CsSr2YBr8 (P2/m) | HSE06 | calculated smallest direct band-gap energy Eg,dir 4.80 eV | calculated band gap including spin-orbit coupling 4.74 eV